We ran r2SCAN on cubic Sr3N2 (space group Ia-3, no. 206) and found that its density is 4.20 g/cm³, its energy above competing phases is 20 meV/atom and its cohesive energy is 3.65 eV/atom.
We ran r²SCAN+U on triclinic Ni4Ta7VO24 (space group P1, no. 1) and found that its density is 7.99 g/cm³ and its energy above competing phases is 20 meV/atom.
When trigonal SrCd2Cl6 (space group P-31m, no. 162) is calculated with r²SCAN+rVV10, the density is 3.59 g/cm³, the energy above competing phases is 26 meV/atom and the cohesive energy is 3.29 eV/atom.
When monoclinic Rh6In3BiS4 (space group P2/m, no. 10) is calculated with HSE06, the density is 8.61 g/cm³ and the energy above competing phases is -30 meV/atom.
We ran r²SCAN+rVV10 on chalcopyrite AgGaS2 (space group I-42d, no. 122) and found that its density is 4.73 g/cm³, its energy above competing phases is -61 meV/atom and its cohesive energy is 3.71 eV/atom. When AgGaS2 (I-42d) is measured, the density is 4.7 g/cm³ (chalcopyrite, 298 K).
We ran r2SCAN on Fe5Co5Al6Si4 (space group I-4) and found that its density is 6.55 g/cm³, its energy above competing phases is 10 meV/atom, its cohesive energy is 4.77 eV/atom and its states at Fermi level is 0.11 per eV per atom.
When hexagonal W6GeSi2 (space group P-62m, no. 189) is calculated with PBEsol, the density is 15.45 g/cm³, the mean distance to the nearest neighbour is 2.576 Å, the lattice constant a is 7.067 Å, the lattice constant c is 3.062 Å and the mean distance from the W site to its first shell of neighbours is 2.714 Å.
When Sb0.48Se0.29Ge0.16S0.07 glass is calculated with r²SCAN+rVV10 (remark: a learned potential made the glass), the density is 5.236 g/cm³, the Young's modulus is 23.875 GPa, the mean coordination is 2.870, the mean bond length is 2.662 Å and the formation energy is -0.047 eV/atom.
We ran r²SCAN+rVV10 on silicon strontium aluminum oxynitride glass (Sr/(Si+Sr+Al) = 0.26, Al/(Si+Sr+Al) = 0.14, N/(N+O) = 0.51) (remark: a learned potential made the glass) and found that its density is 3.382 g/cm³, its Young's modulus is 115.728 GPa, its mean coordination of the cations is 4.762, its mean bond length is 2.094 Å and its formation energy is -2.126 eV/atom.
We ran a learned potential on silicon yttrium oxynitride glass (Y/(Si+Y) = 0.31, N/(N+O) = 0.29) and found that its density is 3.493 g/cm³, its number density is 76.513 atoms/nm³ and its mean coordination of the cations is 4.764.
When CuZn2AlSe4 (space group I-42m) is calculated with r²SCAN+rVV10, the density is 5.09 g/cm³, the energy above competing phases is 0 meV/atom and the cohesive energy is 3.54 eV/atom.
When orthorhombic Fe2SBr2 (space group Cmcm, no. 63) is calculated with r²SCAN+U+rVV10, the density is 3.85 g/cm³.
We ran r²SCAN+rVV10 on orthorhombic CsCdBr3 (space group Pnma, no. 62) and found that its density is 4.86 g/cm³, its energy above competing phases is 12 meV/atom and its cohesive energy is 2.80 eV/atom. Experimentally, CsCdBr3 (hexagonal, P63/mmc) has a density of 4.77 g/cm³.
We ran r2SCAN on monoclinic Sr4Sn5Ge2 (space group P2/m, no. 10) and found that its density is 5.40 g/cm³.
When amorphous Sb13Ga12Se47.2Te27.8 is calculated with a learned potential, the density is 5.167 g/cm³ and the number density is 32.103 atoms/nm³.
We ran r2SCAN on Tl4RhRu3O14 (space group Pmma) and found that its density is 9.04 g/cm³, its energy above competing phases is -15 meV/atom, its cohesive energy is 4.31 eV/atom and its states at Fermi level is 0.29 per eV per atom.
When rock-salt GaP (space group Fm-3m) is calculated with r2SCAN, the density is 4.993 g/cm³, the mean distance to the nearest neighbour is 2.558 Å, the lattice constant a is 5.117 Å and the mean distance from the P site to its 6 nearest neighbours is 2.558 Å. In the lab, GaP (zincblende, F-43m) shows a density of 4138 kg/m³ (298 K).
When orthorhombic BaAgAuSe2 (space group Cmme, no. 67) is calculated with HSE06, the density is 7.706 g/cm³, the mean distance to the nearest neighbour is 2.705 Å, the lattice constant a is 6.154 Å, the lattice constant b is 14.48 Å, the lattice constant c is 5.803 Å and the mean distance from the Se site to its first shell of neighbours is 2.450 Å.
When Ru2ZnSn (space group P63/mmc) is calculated with r²SCAN+rVV10, the density is 9.92 g/cm³, the energy above competing phases is 193 meV/atom, the cohesive energy is 4.58 eV/atom and the states at Fermi level is 0.75 per eV per atom.
We ran r2SCAN on glassy Cu0.75Ni0.13Zr0.12 (remark: a learned potential made the glass) and found that its density is 8.586 g/cm³ and its formation energy is -0.030 eV/atom.
When monoclinic LaLuCl2Br4 (space group C2, no. 5) is calculated with HSE06+D3, the density is 3.940 g/cm³, the mean distance to the nearest neighbour is 2.703 Å, the lattice constant a is 7.364 Å, the lattice constant b is 12.39 Å, the lattice constant c is 6.932 Å and the β of the conventional cell is 110.2 °.
We ran r2SCAN on rhombohedral NaBe2AlO4 (space group R-3m, no. 166) and found that its density is 3.36 g/cm³, its energy above competing phases is 66 meV/atom and its cohesive energy is 5.78 eV/atom.
When trigonal CsPbAlCl6 (space group P312, no. 149) is calculated with r2SCAN, the density is 3.070 g/cm³, the mean distance to the nearest neighbour is 2.533 Å, the lattice constant a is 6.979 Å, the lattice constant c is 7.435 Å and the mean distance from the Al site to its 6 nearest neighbours is 2.345 Å.
We ran r2SCAN on hexagonal Y3AuGa3Ge2 (space group P-62m, no. 189) and found that its density is 7.40 g/cm³.